DFT results

[r2SCAN+rVV10] alpha-stannous sulfide in Pnma, No. 62: average phonon frequency of the Sn atoms = 94 1/cm, average phonon frequency of the S atoms = 205 1/cm
[r2SCAN+U] NiCo(TeO3)2 in C2, No. 5: average phonon frequency of the Ni atoms = 215 1/cm, average phonon frequency of the Co atoms = 203 1/cm, average phonon frequency of the Te atoms = 174 1/cm, average phonon frequency of the O atoms = 425 1/cm
[r2SCAN+U] CoGaAlO4 in P4122: average phonon frequency of the Co atoms = 223 1/cm, average phonon frequency of the Ga atoms = 241 1/cm, average phonon frequency of the Al atoms = 420 1/cm, average phonon frequency of the O atoms = 497 1/cm
[DFT-r2SCAN] Sr3BiO3Cl3 in Pnma, No. 62: average phonon frequency of the Sr atoms = 127 1/cm, average phonon frequency of the Bi atoms = 113 1/cm, average phonon frequency of the O atoms = 383 1/cm, average phonon frequency of the Cl atoms = 139 1/cm
[DFT-r2SCAN] AuCrSnSe3 in Cmcm, No. 63: average phonon wavenumber = 134 1/cm, Debye temperature θ_D from the average phonon frequency = 256 K, widest phononic band gap = 12 1/cm, zero-point energy = 24.8 meV per atom, specific isochoric heat capacity c_v at T = 298 K = 0.237 kJ/(kg K)
[r2SCAN+rVV10] Bi8Se7 in P-3m1, No. 164: average phonon wavenumber = 93 1/cm, Debye temperature θ_D from the average phonon frequency = 179 K, widest phononic band gap = 0 1/cm, zero-point energy = 17.3 meV per atom, specific isochoric heat capacity c_v at T = 298 K = 0.165 kJ/(kg K)
[r2SCAN+rVV10] VWSe2S2 in P-6m2, No. 187: average phonon frequency of the V atoms = 270 1/cm, average phonon frequency of the W atoms = 168 1/cm, average phonon frequency of the Se atoms = 170 1/cm, average phonon frequency of the S atoms = 328 1/cm
[r2SCAN+rVV10] ScInSe2 in R-3m: average phonon frequency of the Sc atoms = 193 1/cm, average phonon frequency of the In atoms = 50 1/cm, average phonon frequency of the Se atoms = 128 1/cm
[DFT-r2SCAN] Ba3Al10GeO20 in C2/m, No. 12: average phonon frequency of the Ba atoms = 101 1/cm, average phonon frequency of the Al atoms = 469 1/cm, average phonon frequency of the Ge atoms = 297 1/cm, average phonon frequency of the O atoms = 488 1/cm
[DFT-r2SCAN] silver copper selenide in Cmcm, No. 63: average phonon wavenumber = 113 1/cm, Debye temperature θ_D from the average phonon frequency = 217 K, widest phononic band gap = 0 1/cm, zero-point energy = 21.0 meV per atom, specific isochoric heat capacity c_v at T = 298 K = 0.289 kJ/(kg K)
[DFT-r2SCAN] AgCuCdSiS4 in I-4, No. 82: average phonon frequency of the Ag atoms = 73 1/cm, average phonon frequency of the Cu atoms = 111 1/cm, average phonon frequency of the Cd atoms = 91 1/cm, average phonon frequency of the Si atoms = 377 1/cm, average phonon frequency of the S atoms = 269 1/cm
[DFT-r2SCAN] ferroelectric orthorhombic hafnium dioxide: average phonon frequency of the Hf atoms = 165 1/cm, average phonon frequency of the O atoms = 469 1/cm
[DFT-r2SCAN] ZrPtGe in F-43m, No. 216: average phonon frequency of the Zr atoms = 197 1/cm, average phonon frequency of the Pt atoms = 121 1/cm, average phonon frequency of the Ge atoms = 173 1/cm
[DFT-r2SCAN] Ca3ZnON2 in P4/mmm, No. 123: average phonon frequency of the Ca atoms = 223 1/cm, average phonon frequency of the Zn atoms = 186 1/cm, average phonon frequency of the O atoms = 325 1/cm, average phonon frequency of the N atoms = 433 1/cm
[r2SCAN+rVV10] Sr6P3N in R-3, No. 148: average phonon frequency of the Sr atoms = 115 1/cm, average phonon frequency of the P atoms = 208 1/cm, average phonon frequency of the N atoms = 306 1/cm
[r2SCAN+rVV10] laitakarite (Bi4Se3) in R-3m, No. 166: average phonon frequency of the Bi atoms = 74 1/cm, average phonon frequency of the Se atoms = 114 1/cm